DFT results

intermetallic TaNb [#221] | PBEsol with the coupling to phonons, with spin-orbit coupling | Sommerfeld constant γ calculated with spin-orbit interaction 13.53 mJ/(mol K²); vs observed: Nb0.5Ta0.5 (alloy, Im-3m): Sommerfeld coefficient = 6.53 mJ/(mol K²)